Ag2InGa (P4/mmm) was studied in DFT-r2SCAN, where its unit cell volume equals 75.18 Å³ and its number of formula units Z equals 1. Within DFT-r2SCAN, Nb2Cu3 (I4/mmm) is found to have a conventional cell volume (10 atoms) of 143.0 Å³. Within DFT-r2SCAN, SrNi2As2 (P-3m1) is found to have a conventional cell volume of 96.14 Å³, a number of atoms in the cell of 5 and a volume per atom of 19.23 Å³. MgZnS2 (P-4m2) was studied in DFT-r2SCAN, where its volume of the conventional unit cell equals 84.36 Å³ and its number of formula units Z equals 1. K3Bi2NpS6 (C2/m) was studied in r²SCAN+rVV10, where its unit cell volume equals 645.8 Å³ and its number of formula units Z equals 2. Within r²SCAN+rVV10, Cd5TeS4 (I-4) is found to have a volume of the conventional unit cell of 533.8 Å³ and a number of formula units Z of 2. defect chalcopyrite ZnGa2Se4 (I-4) was studied in DFT-PBEsol, where its unit-cell volume equals 329.3 Å³ and its number of formula units Z equals 2. Within DFT (LDA), rock-salt NaBr (Fm-3m) is found to have a unit cell volume (8 atoms) of 197.1 Å³ and a volume per atom of 24.64 Å³.